Within GGA-PBE, Sn3Ir2Se3 in R-3 is found to have a cell volume V (hexagonal axes) of 1138 Å³ and a number of formula units Z of 6.

Within optPBE-vdW, Zr4TiAl3 in Fmmm, no. 69 (remark: doubtful) is found to have a cell volume V of 631.5 Å³ and a number of formula units Z of 4.

Within GGA-PBEsol, NbRuN in P4/nmm, no. 129 is found to have a unit cell volume of 70.56 Å³ and a number of formula units Z of 2.

Mo3MnC in P4/nmm, no. 129 was studied in r2SCAN meta-GGA, where its unit cell volume (Z = 2) equals 133.4 Å³.

ZrTiGeSi3 in C2, no. 5 was studied in DFT-LDA, where its conventional cell volume equals 182.1 Å³ and its number of formula units Z equals 2.

Within HSE06+D3, Bi4Te5 in P-3m1, no. 164 is found to have a unit-cell volume of 876.4 Å³ and a number of formula units Z of 3.

SrYIr4 in F-43m was studied in PET-OMat-S (machine-learned potential), where its unit cell volume (Z = 4) equals 449.5 Å³ and its volume per atom equals 18.73 Å³.

SeBr2 in Pbcn, no. 60 was studied in r2SCAN+D4, where its unit cell volume (12 atoms) equals 364.4 Å³.

Within r2SCAN meta-GGA, Pt3Rh5 in I4/mmm, no. 139 is found to have a unit cell volume of 228.8 Å³, a number of atoms in the cell of 16 and a volume per atom of 14.30 Å³.

Au4SnSiSb2 in Imma was studied in GGA-PBEsol, where its volume of the unit cell (32 atoms) equals 676.8 Å³.

Within MACE-MPA-0 (machine-learned potential), Na3MoO3F3 in R3, no. 146 is found to have a unit cell volume (hexagonal axes) of 425.7 Å³ and a number of atoms in the cell of 30.

Within GGA-PBE, CsIrPb4 in P4/nbm, no. 125 is found to have a unit-cell volume (Z = 2) of 428.5 Å³.